First-principles data

r2SCAN+U predicts that NiCo<sub>2</sub>TeO<sub>6</sub> (#146) has a conventional cell volume (hexagonal axes, Z = 3) of 320.7 Å³ and a volume per atom of 10.69 Å³.

r2SCAN+rVV10 gives CrZrCN (R3m) (remark: not the ground state) a conventional cell volume (hexagonal axes, Z = 3) of 130.4 Å³ and a volume per atom of 10.87 Å³.